With SevenNet-0 (machine-learned potential), we obtain for tetragonal ordered Hg0.2Zn0.8S [I-4, tetragonal] a unit-cell volume (20 atoms) of 429.2 Å³.
With HSE06 hybrid DFT, we obtain for tetragonal SbB3As4 [P-4m2, tetragonal] a unit-cell volume of 136.2 Å³ and a number of formula units Z of 1.